formula	symmetry	case	functional	surface electron affinity [eV]
BaAl2Si2O8	C2/c	(11-1) surface, ending in AlSi over 2 O, from the bulk band edges	HSE06 hybrid DFT	0.92